KP2TeO8 (space group P-3) | r2SCAN | Vzz at the Te nucleus: 0.82 ×10²¹ V/m² | ηQ(Te): 0.00
orthorhombic YNbPd2Sn2 intermetallic (space group Pmn2_1, no. 31) | r2SCAN | Vzz at the Y nucleus: 1.96 ×10²¹ V/m² | ηQ(Y): 0.88 | Vzz at the Nb nucleus: 2.53 ×10²¹ V/m² | ηQ(Nb): 0.94 | absolute value of the nuclear quadrupole coupling constant of niobium: 19.6 MHz | highest Nb NQR frequency: 3.02 MHz
triclinic C12H22Cl2CoN2O12 (space group P-1, no. 2) | r2SCAN+U+rVV10 | Vzz at the N nucleus: -8.44 ×10²¹ V/m² | ηQ(N): 0.08 | absolute value of the nuclear quadrupole coupling constant of nitrogen: 4.17 MHz | highest N NQR frequency: 3.21 MHz | Vzz at the Co nucleus: -11.5 ×10²¹ V/m² | ηQ(Co): 0.68
Mg2Rh9Ir (space group P4/mmm) | r2SCAN | Vzz at the Mg nucleus: 0.15 ×10²¹ V/m² | ηQ(Mg): 0.00 | absolute value of the nuclear quadrupole coupling constant of magnesium: 0.731 MHz | highest Mg NQR frequency: 0.219 MHz
triclinic CuIn2PuO8 (copper indium plutonium oxide) (space group P-1, no. 2) | r2SCAN+U | Vzz at the Cu nucleus: -15.3 ×10²¹ V/m² | ηQ(Cu): 0.18 | absolute value of the nuclear quadrupole coupling constant of copper: 81.3 MHz | highest Cu NQR frequency: 40.8 MHz | Vzz at the In nucleus: -7.30 ×10²¹ V/m² | ηQ(In): 0.95
orthorhombic C8H4ClF3N4 (space group P2_12_12_1, no. 19) | r2SCAN+rVV10 | Vzz at the Cl nucleus: 34.7 ×10²¹ V/m² | ηQ(Cl): 0.23 | absolute value of the nuclear quadrupole coupling constant of chlorine: 68.5 MHz | highest Cl NQR frequency: 34.5 MHz
Ag3CuS2 (space group R-3m) | r2SCAN+rVV10 | Vzz at the Ag nucleus: -22.0 ×10²¹ V/m² | ηQ(Ag): 0.06 | Vzz at the Cu nucleus: -11.3 ×10²¹ V/m² | ηQ(Cu): 0.00 | absolute value of the nuclear quadrupole coupling constant of copper: 59.9 MHz | highest Cu NQR frequency: 30.0 MHz
tetragonal Rb4FeTeCl12 (space group P4/mmm, no. 123) | r2SCAN+U+rVV10 | Vzz at the Rb nucleus: -1.38 ×10²¹ V/m² | ηQ(Rb): 0.31 | absolute value of the nuclear quadrupole coupling constant of rubidium: 4.46 MHz | highest Rb NQR frequency: 2.26 MHz | Vzz at the Fe nucleus: -0.73 ×10²¹ V/m² | ηQ(Fe): 0.00
tetragonal Na2AgAsSe4 (space group I-4, no. 82) | r2SCAN+rVV10 | Vzz at the Se nucleus: 49.2 ×10²¹ V/m² | ηQ(Se): 0.23
Zr3GeCN (space group P-3m1) | r2SCAN | Vzz at the Ge nucleus: -20.8 ×10²¹ V/m² | ηQ(Ge): 0.00 | absolute value of the nuclear quadrupole coupling constant of germanium: 98.5 MHz | highest Ge NQR frequency: 16.4 MHz | Vzz at the C nucleus: 0.40 ×10²¹ V/m² | ηQ(C): 0.00
cubic KTl2MoF6 (potassium thallium molybdenum fluoride) (space group Fm-3m, no. 225) | r2SCAN+U | Vzz at the K nucleus: 0.00 ×10²¹ V/m² | Vzz at the Tl nucleus: 0.00 ×10²¹ V/m² | Vzz at the Mo nucleus: 0.00 ×10²¹ V/m² | Vzz at the F nucleus: 5.13 ×10²¹ V/m² | ηQ(F): 0.00
tetragonal La2RhZn4Ga3 intermetallic (space group P-4m2, no. 115) | r2SCAN | Vzz at the La nucleus: -2.79 ×10²¹ V/m² | ηQ(La): 0.96 | absolute value of the nuclear quadrupole coupling constant of lanthanum: 13.9 MHz | highest La NQR frequency: 2.69 MHz | Vzz at the Rh nucleus: 6.52 ×10²¹ V/m² | ηQ(Rh): 0.00
triclinic C10H9NO5S (space group P-1, no. 2) | r2SCAN+rVV10 | Vzz at the N nucleus: -9.85 ×10²¹ V/m² | ηQ(N): 0.17 | absolute value of the nuclear quadrupole coupling constant of nitrogen: 4.87 MHz | highest N NQR frequency: 3.86 MHz | Vzz at the S nucleus: 5.81 ×10²¹ V/m² | ηQ(S): 0.19
trigonal AcCrOsO6 (actinium chromium osmium oxide) (space group P312, no. 149) | r2SCAN+U | Vzz at the Cr nucleus: -1.67 ×10²¹ V/m² | absolute value of the nuclear quadrupole coupling constant of chromium: 6.07 MHz | highest Cr NQR frequency: 3.06 MHz | Vzz at the Ac nucleus: -16.2 ×10²¹ V/m² | ηQ(Ac): 0.61
Hf6SnSb2 (space group P-62m) | r2SCAN | Vzz at the Sn nucleus: -12.6 ×10²¹ V/m² | ηQ(Sn): 0.00 | Vzz at the Sb nucleus: 4.82 ×10²¹ V/m² | ηQ(Sb): 0.00 | absolute value of the nuclear quadrupole coupling constant of antimony: 63.3 MHz | highest Sb NQR frequency: 19.0 MHz
V4Mn2Fe3 (space group P-3m1) | r2SCAN | Vzz at the Mn nucleus: -1.15 ×10²¹ V/m² | ηQ(Mn): 0.00 | absolute value of the nuclear quadrupole coupling constant of manganese: 9.20 MHz | highest Mn NQR frequency: 2.76 MHz
monoclinic PbBiBS4 (space group P2_1, no. 4) | r2SCAN+rVV10 | Vzz at the B nucleus: 2.74 ×10²¹ V/m² | ηQ(B): 0.05 | absolute value of the nuclear quadrupole coupling constant of boron: 2.69 MHz | highest B NQR frequency: 1.34 MHz
rhombohedral Mn2HfTiO6 (manganese hafnium titanium oxide) (space group R3, no. 146) | r2SCAN+U | Vzz at the Hf nucleus: 6.78 ×10²¹ V/m² | ηQ(Hf): 0.00 | absolute value of the nuclear quadrupole coupling constant of hafnium: 552 MHz | highest Hf NQR frequency: 118 MHz | Vzz at the Ti nucleus: 1.28 ×10²¹ V/m² | ηQ(Ti): 0.00
Ta4GaC2 (space group Cmcm) | r2SCAN | Vzz at the Ga nucleus: 1.45 ×10²¹ V/m² | ηQ(Ga): 0.22 | absolute value of the nuclear quadrupole coupling constant of gallium: 6.00 MHz | highest Ga NQR frequency: 3.02 MHz | Vzz at the C nucleus: -0.85 ×10²¹ V/m² | ηQ(C): 0.27
tetragonal Y5Ru4Cu intermetallic (space group P4/mmm, no. 123) | r2SCAN | Vzz at the Cu nucleus: -2.63 ×10²¹ V/m² | ηQ(Cu): 0.00 | absolute value of the nuclear quadrupole coupling constant of copper: 14.0 MHz | highest Cu NQR frequency: 6.99 MHz
monoclinic Ga5Al2 intermetallic (space group C2/c, no. 15) | r2SCAN | Vzz at the Al nucleus: -1.42 ×10²¹ V/m² | ηQ(Al): 0.42 | absolute value of the nuclear quadrupole coupling constant of aluminum: 5.05 MHz | highest Al NQR frequency: 1.47 MHz
Rh4Ir4Pt5 (space group I4/m) | r2SCAN | Vzz at the Rh nucleus: -0.95 ×10²¹ V/m²
SrAgP (space group P63/mmc) | r2SCAN | Vzz at the Sr nucleus: -0.62 ×10²¹ V/m² | ηQ(Sr): 0.00 | absolute value of the nuclear quadrupole coupling constant of strontium: 4.61 MHz | highest Sr NQR frequency: 0.768 MHz | Vzz at the Ag nucleus: 22.5 ×10²¹ V/m² | ηQ(Ag): 0.00
CuInGeSe4 (space group I-4) | r2SCAN+rVV10 | Vzz at the Se nucleus: -27.8 ×10²¹ V/m² | ηQ(Se): 0.88
orthorhombic ScHf2N2 (scandium hafnium nitride) (space group Immm, no. 71) | r2SCAN | Vzz at the Sc nucleus: 2.52 ×10²¹ V/m² | ηQ(Sc): 0.26 | absolute value of the nuclear quadrupole coupling constant of scandium: 13.4 MHz | highest Sc NQR frequency: 2.85 MHz | Vzz at the Hf nucleus: -13.5 ×10²¹ V/m² | ηQ(Hf): 0.46
triclinic Sc13In2 intermetallic (space group P-1, no. 2) | r2SCAN | Vzz at the In nucleus: -3.59 ×10²¹ V/m² | ηQ(In): 0.62 | absolute value of the nuclear quadrupole coupling constant of indium: 67.0 MHz | highest In NQR frequency: 10.8 MHz
orthorhombic RbPtNp2S4 (rubidium platinum neptunium sulfide) (space group Cmcm, no. 63) | r2SCAN | Vzz at the Rb nucleus: -1.94 ×10²¹ V/m² | ηQ(Rb): 0.11 | absolute value of the nuclear quadrupole coupling constant of rubidium: 6.27 MHz | highest Rb NQR frequency: 3.14 MHz
cubic Ba2Sr6Ag intermetallic (space group Fm-3m, no. 225) | r2SCAN | Vzz at the Ba nucleus: 0.00 ×10²¹ V/m² | Vzz at the Ag nucleus: 0.00 ×10²¹ V/m²
rhombohedral barium hexafluoroiridate(IV) (space group R-3m, no. 166) | r2SCAN | Vzz at the Ba nucleus: -4.61 ×10²¹ V/m² | ηQ(Ba): 0.54 | absolute value of the nuclear quadrupole coupling constant of barium: 26.3 MHz | highest Ba NQR frequency: 13.8 MHz | Vzz at the F nucleus: 17.4 ×10²¹ V/m² | ηQ(F): 0.22
triclinic Y4NiMn3O12 (yttrium nickel manganese oxide) (space group P-1, no. 2) | r2SCAN+U | Vzz at the Ni nucleus: -3.25 ×10²¹ V/m² | ηQ(Ni): 0.85 | absolute value of the nuclear quadrupole coupling constant of nickel: 12.7 MHz | highest Ni NQR frequency: 7.09 MHz
monoclinic Cu2(PO4)F (space group C2/c, no. 15) | r2SCAN | Vzz at the P nucleus: -1.52 ×10²¹ V/m² | ηQ(P): 0.75 | Vzz at the F nucleus: 11.0 ×10²¹ V/m² | ηQ(F): 0.07
orthorhombic Fr2Cu2VTe4 (francium copper vanadium telluride) (space group C222, no. 21) | r2SCAN+rVV10 | Vzz at the Te nucleus: 10.9 ×10²¹ V/m² | ηQ(Te): 0.48